Calculated properties

| Compound | Space group | System | Theory | Remark | Result |
|---|---|---|---|---|---|
| monoclinic Sn2SSeTe2 | C2, #5 | C2 order with 50% unlike pairs | r²SCAN | doubtful: it includes the strain energy of another functional's geometry | energy relative to the C2 order with 100% unlike pairs 1.497 meV/atom |
| Fe(111) deposited on CaF2(111) | - | - | r2SCAN+rVV10 | - | shortest distance across 2.04 Å; interface dipole 0.76 eV |
| triclinic Ge7Si9 | P1, #1 | - | HSE06+SOC | - | undoped conductivity over relaxation time (600 K) 0.00056 ×10¹⁸ per Ω m s; undoped conductivity over relaxation time (900 K) 0.027 ×10¹⁸ per Ω m s |
| orthorhombic Pd5AgAs2 | Immm, #71 | - | r²SCAN | - | volume 16.6 Å³/atom |
| GdSi2 on AlN(10-10) | - | - | r2SCAN with HSE06 band edges | this method failed its lab check; 4f levels left out | electron barrier 2.42 eV; hole barrier 3.19 eV |
| tetragonal NaAgF4 | I4/mcm, #140 | - | r2SCANh | - | formation energy -1.88 eV/atom |
| V2NbMoTe8 | Pmm2 | - | rVV10 | - | volume 26.9 Å³/atom |
| AgGe2BO6 | C2/c | - | r²SCAN | - | bulk modulus 75 GPa |